1. Ag3SI (R3): r²SCAN B/G ratio 4.30, longitudinal sound velocity v<sub>L</sub> 3.02 km/s, sound velocity v<sub>T</sub> (shear mode) 1.27 km/s, Debye velocity 1.44 km/s, Debye temperature 149 K, minimum lattice thermal conductivity 0.38 W/(m K)
2. Cm<sub>6</sub>HfO<sub>12</sub> (R-3, no. 148), at 300 K: r²SCAN phononic part of the thermal conductivity 5.5 W/(m K), lattice contribution to thermal conductivity in the isotopically pure limit 5.5 W/(m K), phonon thermal conductivity κ<sub>ph</sub> in grains of size 100 nm 3.2 W/(m K), lattice thermal diffusivity 2.3 mm²/s, C<sub>V</sub> per unit volume 2.41 MJ/(m³ K), anharmonic phonon line width in % of frequency (heat-capacity-weighted average) 2.2
3. YNiSn<sub>2</sub> (Pnma, no. 62): r²SCAN DOS at E<sub>F</sub> 0.33 per eV per atom
4. CuPt<sub>3</sub>O<sub>8</sub> (R-3m, no. 166), at 600 K: r2SCAN+rVV10 v<sub>median</sub> of heat carriers along the axis of largest κ 2.7 km/s, median phonon lifetime (heat-carrying modes, κ<sub>max</sub> direction) 12 ps